Simulation summary

ZnTaO₃(101̄) (space group P1̄) by r2SCAN => E_surf 0.62 J/m^2
Nb₃Pd(110) (space group Pm3̄n) by r2SCAN => E_surf 2.59 J/m^2
B₂S(110) (space group I4₁/amd) by r2SCAN => E_surf 1.73 J/m^2
Sn₉Sb₆OSe₂(101̄1) (space group P31m) by r2SCAN (remark: may be polar) => E_surf 0.32 J/m^2
MnFeSi₂(102) (space group P2₁) by r2SCAN => E_surf 1.86 J/m^2
B₂NP(100) (space group P4̄m2), 10.1-Å-thick slab by BEEF-vdW => E_surf 1.21 J/m^2
Dy6ZnTiO12 (space group Cm), (021) surface by r2SCAN => E_surf 1.25 J/m^2
F(112) (space group Cmce) by r2SCAN+rVV10 => E_surf 0.12 J/m^2
Ti₆Al₂O(0001) (space group P3̄m1), 9.3-Å-thick slab by SCAN+rVV10 (remark: doubtful: it includes the strain energy of another functional's geometry) => E_surf 2.57 J/m^2
InSbSe3 (space group Pnma), (001) surface by r2SCAN+rVV10 => E_surf 0.19 J/m^2
La₂YSi₂(100) (space group P4/mbm), terminated by half a plane of Y, with Si beneath by r2SCAN => E_surf 1.12 J/m^2
BiZn₂VO₆(010) (space group P1̄), ZnO-terminated, with O beneath by r2SCAN => E_surf 0.61 J/m^2